At the r2SCAN+rVV10 level, TiMn4In (space group F-43m) (remark: doubtful) shows a cell volume V of 396.4 Å³ and a number of atoms in the cell of 24.
According to PBEsol, RbScO2 (space group P63/mmc) has a volume of the unit cell of 114.6 Å³ and a number of atoms in the cell of 8.
According to PBEsol, Cu2HgSiS4 (space group Pmn21) has a unit-cell volume (16 atoms) of 300.0 Å³ and a volume per atom of 18.75 Å³.
At the r2SCAN+rVV10 level, monoclinic YCu₂Te₃ (space group C2/m) shows a volume of the conventional unit cell of 618.7 Å³ and a number of atoms in the cell of 24.
According to r2SCAN, rhombohedral ZnGeTi₂O₆ (space group R3) has a volume of the unit cell (hexagonal axes, Z = 3) of 331.8 Å³.
At the r2SCAN+U level, orthorhombic FeIn₂PuO₈ (space group Cmmm) shows a unit cell volume of 303.4 Å³ and a number of atoms in the cell of 24.
According to r2SCAN+rVV10, monoclinic CaGe₃Se₄ (space group Pm) has a unit cell volume of 193.0 Å³, a number of formula units Z of 1 and a volume per atom of 24.13 Å³.
According to r2SCAN, monoclinic Sc₄SeS₄ (space group C2/m) has a unit cell volume (18 atoms) of 367.0 Å³ and a volume per atom of 20.39 Å³.